DFT results

1. α-BeO, H–B defect pair (H_i–B_Be): r2SCAN meta-GGA (remark: B_Be–H_i(-4) may not be converged) complex binding energy for B_Be (q = -3) + H_i (q = -1) → (B_Be–H_i) (q = -4) (positive means attraction) 0.60 eV
2. Ba2N2Te (C2/m, monoclinic): MACE-MPA-0 (machine-learned potential) lowest zone-center optical phonon frequency (negative if imaginary) 62.55 cm^-1
3. Ga4LaNaS8 (Fddd, orthorhombic), N dopant on a S site (N_S), Wyckoff position 32h (0.0, 0.34, 0.5): DD-RSH-CAM trap level Et − Ev (0/-) 1.66 eV, trap depth Ec − Et (0/-) 2.17 eV
4. YCu4Au (F-43m), (100) surface, ending in Y over 2 Cu and, on the other side, ending in 2 Cu over Au: r2SCAN meta-GGA average surface energy 1.63 J m⁻², average isotropic surface stress (positive = tensile) 1.7 N/m
5. amorphous Ta0.7Si0.3O2.35 on 4H-SiC: r2SCAN with hybrid band edges (remark: a learned potential made the glass; this method failed a lab check: barrier for electrons) conduction band offset (Ta0.7Si0.3O2.35 relative to 4H-SiC) 0.565 eV
6. AcMgNO (Pca21, orthorhombic): r2SCAN meta-GGA formation energy relative to the convex hull 65 meV/atom, cohesive energy Ec 5.28 eV/atom, density 7.03 g/cm³, energy of formation including the spin-orbit interaction -2.067 eV/atom
7. Al8IrNi2Rh4Ru (Imm2, orthorhombic): r2SCAN meta-GGA a 5.918 Å, cell length b 8.360 Å, c-axis lattice parameter 8.362 Å, density 8.334 g/cm³, mean NN distance 2.541 Å
8. InSnZn (F-43m, cubic), Li dopant on a Zn site (Li_Zn), substitution level 1/8: DFT (PBEsol) density of states N(E) averaged over approximately EF ± 0.4 eV 0.406 states/eV per atom
9. Na3Mg2OsO6 (C2/m): r2SCAN shifted to the HSE06 gap direct absorption onset at α = 1 μm⁻¹ 2.95 eV, theoretical E_onset − Eg 0.10 eV, direct absorption onset at α = 10 μm⁻¹ 3.16 eV, coefficient of direct absorption for 589 nm light 0.00 per μm, limiting efficiency of a 0.5-micrometre-thick solar cell based on the direct absorption spectrum 4.1 %
10. AgAuSe2Sr2Te4Y2 (Amm2, orthorhombic): DFT (PBEsol) ΔHf -1.31 eV/atom
11. (110) ordered CdTe0.875Se0.125 surface (F-43m, cubic), terminated by Cd4Te4 over Cd4Te3Se, from the bulk band edges: HSE06 hybrid DFT CBM depth below vacuum 4.39 eV
12. ordered YTe0.2Se0.8 (C2/m, monoclinic): r2SCAN+rVV10 elastic constant C11 109 GPa, elastic constant C12 82.3 GPa, elastic constant C13 54.4 GPa, elastic constant C22 125 GPa, elastic constant C23 35.9 GPa, elastic constant C33 155 GPa